Calculated properties

- BaSi2B2O8 (space group P-3): r²SCAN, harmonic, at constant volume r2SCAN harmonic phonon heat capacity at 298 K 188 J/(mol K)
- KRhTe₂ (space group P3̄m1, no. 164), element: Te: r²SCAN+rVV10, harmonic, at constant volume r2SCAN harmonic phonon heat capacity at 298 K 96.0 J/(mol K)
- RbAuTe (space group P6₃/mmc, no. 194): r²SCAN+rVV10, harmonic, at constant volume r2SCAN harmonic phonon heat capacity at 298 K 73.8 J/(mol K)
- Bi₂Th₃O₇Se₂ (space group P3̄m1, no. 164): r²SCAN+rVV10, harmonic, at constant volume r2SCAN harmonic phonon heat capacity at 298 K 302 J/(mol K)
- CsBaMg₃P₃ (space group P4/nmm, no. 129), element: Ba: r²SCAN+rVV10, harmonic, at constant volume r2SCAN harmonic phonon heat capacity at 298 K 181.6 J/(mol K)
- Ta₃NTe₃ (space group P6₃/m, no. 176), element: Te: r²SCAN, harmonic, at constant volume r2SCAN harmonic phonon heat capacity at 298 K 164.5 J/(mol K)
- ordered IrGe₀.₅Si₀.₅ (space group Pmc2₁, no. 26): r²SCAN, harmonic, at constant volume r2SCAN harmonic phonon heat capacity at 298 K 45.8 J/(mol K)
- Ce3Pt3Sb4 (space group I-43d): r²SCAN, harmonic, at constant volume r2SCAN harmonic phonon heat capacity at 298 K 243 J/(mol K)
- Li₂BeCl₄ (space group I4̄2m, no. 121): r²SCAN, harmonic, at constant volume r2SCAN harmonic phonon heat capacity at 298 K 149.8 J/(mol K)
- W2Te3O15 (space group P2/c): r²SCAN, harmonic, at constant volume r2SCAN harmonic phonon heat capacity at 298 K 360 J/(mol K)
- Cs₂Rb₃AgSb₂ (space group R3m, no. 160): r²SCAN+rVV10, harmonic, at constant volume r2SCAN harmonic phonon heat capacity at 298 K 197.6 J/(mol K)
- TeO2 (space group P212121): r²SCAN+rVV10, harmonic, at constant volume r2SCAN harmonic phonon heat capacity at 298 K 58.2 J/(mol K); vs observed: TeO2 (tetragonal, P41212): heat capacity 64.06 J/(mol K) (298 K)
- ScNiSi₃ (space group Cmmm, no. 65), element: Ni: r²SCAN, harmonic, at constant volume r2SCAN harmonic phonon heat capacity at 298 K 107.0 J/(mol K)
- NbRuSb (space group F4̄3m, no. 216): r²SCAN+rVV10, harmonic, at constant volume r2SCAN harmonic phonon heat capacity at 298 K 69.6 J/(mol K)
- LiTaH₄ (space group I4₁/amd, no. 141), element: H: r²SCAN, harmonic, at constant volume r2SCAN harmonic phonon heat capacity at 298 K 60.0 J/(mol K)
- RbTlSe₂ (space group I4/mcm, no. 140), element: Rb: r²SCAN+rVV10, harmonic, at constant volume r2SCAN harmonic phonon heat capacity at 298 K 97.2 J/(mol K)